* Ag2 Ba1 F8 Ti1 [P2/m, No. 10]: DFT-r2SCAN conventional cell volume (Z = 1) 188.7 Å³, volume per atom 15.72 Å³